monoclinic Ba₂ZnV₂O₈ (P2₁/c) was studied in r2SCAN meta-GGA, where its energy above the convex hull equals 0.0 meV atom⁻¹, its crystal binding energy relative to isolated atoms equals 5.73 eV per atom and its calculated density equals 4.79 g/cm³.
Within r2SCAN meta-GGA, triclinic K₄CuSi₂O₇ (P-1) is found to have an energy above the convex hull of 13 meV atom⁻¹, a crystal binding energy relative to isolated atoms of 4.88 eV per atom and a calculated density of 2.75 g/cm³.